Computed values

Rb2La2ZnTe5 (space group C2/m); r2SCAN+rVV10; volume of the unit cell (Z = 4) 1545 Å³; volume per atom 38.63 Å³
orthorhombic MoZrN₂ (space group Pnma); r2SCAN; volume of the unit cell 174.9 Å³; number of atoms in the cell 16
hexagonal silicon carbide (space group P6₃/mmc); PBE+D3(BJ); volume of the unit cell 63.47 Å³; number of formula units Z 2
ScIn3Ti2Zn2N2 (space group Fmmm); PBEsol; volume of the unit cell (40 atoms) 667.4 Å³; volume per atom 16.69 Å³
orthorhombic gadolinium scandate (space group Pnma); LDA; volume of the unit cell (Z = 4) 238.8 Å³; volume per atom 11.94 Å³
tetragonal AlAuS₂ (space group I4̄2d); PBEsol; volume of the unit cell 326.4 Å³; number of atoms in the cell 16; volume per atom 20.40 Å³
tetragonal ScNaO₂ (space group I4₁/amd); HSE06; volume of the unit cell (Z = 4) 180.8 Å³
monoclinic NiLa₂ (space group C2/m); PBEsol; volume of the unit cell (Z = 4) 310.5 Å³
epsilon-InAu₃; HSE06; volume of the unit cell (Z = 2) 147.4 Å³
orthorhombic IrLaGe₂ (space group Cmcm); PET-OMAD-S (machine-learned potential); volume of the unit cell 327.6 Å³; number of atoms in the cell 16
rhombohedral Sc₂CaO (space group R3̄m); r2SCAN; volume of the unit cell (hexagonal axes, Z = 3) 242.0 Å³
tetragonal ZnBeS₂ (space group P4̄m2); r2SCAN; volume of the unit cell 67.60 Å³; number of formula units Z 1; volume per atom 16.90 Å³
rhombohedral Sn₄PbS₅ (space group R3̄m); PET-OMat-S (machine-learned potential); volume of the unit cell (hexagonal axes, 30 atoms) 761.7 Å³
hexagonal Ga₃Ti₅Li (space group P6₃/mcm); r2SCAN; volume of the unit cell 284.8 Å³; number of formula units Z 2
hexagonal FeTe (space group P63/mmc); r2SCAN (remark: doubtful); volume of the unit cell 79.79 Å³; number of atoms in the cell 4
tetragonal GeSb₂S₂Te₂ (space group I4̄m2); PBEsol; volume of the unit cell 382.9 Å³; number of atoms in the cell 14